First-principles data

Within r²SCAN+rVV10, As<sub>2</sub>MoO<sub>10</sub>Te<sub>2</sub> in C2/c, No. 15 is found to have a bulk modulus of 27 GPa.
AlMgPt<sub>2</sub> in P4/mmm, No. 123 was studied in MACE-MPA-0 (machine-learned potential), where its bulk modulus equals 139 GPa.
SnPb3Ge4 in P3m1 was studied in GGA-PBEsol, where its bulk modulus equals 43 GPa.
Within r²SCAN+rVV10, La<sub>3</sub>P<sub>2</sub>Sb in Immm, No. 71 is found to have a bulk modulus of 69 GPa.
Within r2SCAN meta-GGA, CaPtO3 in P6322 is found to have a bulk modulus of 108 GPa.
Sc2Pd2GaAl3 in Cm was studied in r2SCAN meta-GGA, where its bulk modulus equals 114 GPa.
Within PET-OMat-S (machine-learned potential), O<sub>5</sub>Sc<sub>2</sub>Sr<sub>2</sub> in C2/m, No. 12 is found to have a bulk modulus of 117 GPa.
Rh<sub>3</sub>Sn<sub>5</sub>Y<sub>2</sub> in Cmc2<sub>1</sub>, No. 36 was studied in r²SCAN+rVV10, where its bulk modulus equals 115 GPa.
Within GFN1-xTB (tight binding), Si<sub>5</sub>Sn in P3m1, No. 156 is found to have a bulk modulus of 76 GPa.
Within HSE06 hybrid DFT, Rb2MgFeH6 in P-3m1 is found to have a bulk modulus of 23 GPa.
cadmium monoantimonide in Pbca, No. 61 was studied in vdW-DF-cx, where its bulk modulus equals 46 GPa.
Within r2SCAN meta-GGA, SbSc<sub>4</sub>Te<sub>3</sub> in I4/mmm, No. 139 is found to have a bulk modulus of 67 GPa.